First-principles data

Task: estimate the GGA-PBEsol result for Ag9Au (P4/mmm, #123).
Answer: cell volume per atom 17 Å³/atom